Q: What does r2SCAN give for TaO2F in P4/mmm?
A: The total magnetic moment per formula unit is 0.00 μB.

Task: estimate the LDA result for Hf$_{5}$TaC$_{4}$ in C2/m, no. 12.
Answer: total magnetic moment per formula unit 0.00 μB

Task: estimate the rev-vdW-DF2 result for TiNb$_{2}$Te$_{6}$ in C2/m, no. 12.
Answer: total magnetic moment per formula unit 0.00 μB

Q: What does LDA give for C49 TiSi$_{2}$ in Cmcm, no. 63?
A: The total magnetic moment per formula unit is 0.00 μB.